Calculated properties

BaCd2P2 (space group P-3m1, No. 164) by r2SCAN+rVV10 → single-axis rms displacement u_rms (Ba, 0 K) 0.038 Å, single-axis rms displacement u_rms (Cd, 0 K) 0.043 Å, single-axis rms displacement u_rms (P, 0 K) 0.051 Å
ordered Sc0.5Ga0.5N (space group Cm, No. 8), +2% strain along [010], no Poisson relaxation by PET-OMAD-S (machine-learned potential) → frequency of the lowest Γ-point optical mode (negative values denote imaginary frequencies) 131.8 cm-1